Within DFT (r2SCAN), Sc4Mg3Al (P4/mmm) (remark: the magnetic order is undecided) is found to have a net moment of 0.78 μB/formula unit. Within DFT-PBEsol, MnFeCo₆ (P4/mmm) is found to have a net moment of 12.96 μB/formula unit. Within r2SCAN+U, Ba2NiTaO6 (Fm-3m) is found to have a net moment of 1.0 μB/formula unit. Within r2SCAN+rVV10, Rb₂CdO₂ (Pbcn) is found to have a net moment of 0.00 μB/formula unit. Mg₂ZrSn (P4/nmm) was studied in DFT (r2SCAN), where its net moment equals 0.00 μB/formula unit. La₄IrAsTe₂ (P2/m) was studied in r2SCAN+rVV10, where its net moment equals 0.52 μB/formula unit. Cd₂₄Be₇PdSe₃₂ (P4̄3m) was studied in r2SCAN+rVV10 (remark: the magnetic order is undecided), where its net moment equals 2.00 μB/formula unit. Within DFT (r2SCAN), TaCoSi₂ (Cmce) is found to have a net moment of 0.00 μB/formula unit.